perovskite NaMgF$_{3}$ [Pnma] by vdW-DF3-opt2 → conventional cell volume 226.4 Å³, number of formula units Z 4, volume per atom 11.32 Å³
Mg4Zn3 [P63/m] by DFT (PBEsol) → conventional cell volume 251.9 Å³, number of formula units Z 2
theta-Fe$_{4}$Al$_{13}$ by r2SCANh → conventional cell volume (102 atoms) 1462 Å³
Sr2CuAu6Si [R-3m] by r2SCAN meta-GGA → conventional cell volume (hexagonal axes) 672.6 Å³, number of atoms in the cell 30
HfW$_{2}$CrN$_{2}$ [P4mm] by SevenNet-0 (machine-learned potential) → conventional cell volume 70.46 Å³, number of formula units Z 1
YZrSb [I4/mmm] by SevenNet-0 (machine-learned potential) → conventional cell volume 306.2 Å³, number of atoms in the cell 12
LaScGeTe [P4$_{2}$/mmc] by r2SCAN meta-GGA → conventional cell volume 457.0 Å³, number of atoms in the cell 16, volume per atom 28.56 Å³
HfTaTi2Se8 [C2/m] by r2SCAN+D3(BJ) → conventional cell volume 545.0 Å³, number of formula units Z 2